## InGaSe2 (R3m)
r2SCAN+rVV10 with independent particles and r2SCAN+rVV10's gap, where absorption reaches 1 per μm results
E(α = 1 μm⁻¹): 1.22 eV